{"compound": "Ba-Pd compound Ba5Pd6", "space_group": "Cmmm", "system": "(010) surface plane", "method": "r2SCAN meta-GGA", "E_ads(H) from r2SCAN [eV]": -0.56, "E_ads(O) from r2SCAN [eV]": -0.71, "r2SCAN-calculated ΔΔE_ads(H − O) [eV]": 0.15}
{"compound": "lithium copper arsenide Li2CuAs", "space_group": "P6_3/mmc", "system": "(0001) surface plane", "method": "r2SCAN meta-GGA", "E_ads(H) from r2SCAN [eV]": 0.20, "E_ads(O) from r2SCAN [eV]": 0.44, "r2SCAN-calculated ΔΔE_ads(H − O) [eV]": -0.24}
{"compound": "Zr-Ni-Cu compound Zr2Ni6Cu", "space_group": "C2/m", "system": "(001) surface plane, slab: large", "method": "r2SCAN meta-GGA", "E_ads(H) from r2SCAN [eV]": -1.03}
{"compound": "copper titanium selenide Cu3TiSe4", "space_group": "P-43m", "method": "r2SCAN meta-GGA", "remark": "−0.45 eV on another face", "E_ads(H) from r2SCAN [eV]": -0.159}
{"compound": "Ra-Mg-Pt compound RaMg2Pt", "space_group": "Cmcm", "system": "(010) surface plane", "method": "r2SCAN meta-GGA", "E_ads(H) from r2SCAN [eV]": -0.43, "DFT-r2SCAN CO adsorption energy [eV]": -1.237, "ΔE(H*) − ΔE(CO*) computed with r2SCAN [eV]": 0.81}